{"compound": "rhombohedral Ge₄MgSSe₄", "space_group": "R3m, #160", "method": "HSE", "unit cell volume (hexagonal axes) [Å³]": 671.0, "number of formula units Z": 3}
{"compound": "tetragonal Sn₂Ag₂Ba", "space_group": "I4/mmm, #139", "method": "r²SCAN", "volume of the conventional unit cell (Z = 2) [Å³]": 270.4}
{"compound": "cubic TiSe₂ (titanium diselenide)", "space_group": "Fd-3m, #227", "method": "r²SCAN", "volume of the conventional unit cell [Å³]": 1084, "number of atoms in the cell": 48}
{"compound": "orthorhombic Si₂CN₄", "space_group": "Aea2, #41", "method": "r²SCAN", "conventional cell volume (28 atoms) [Å³]": 369.3}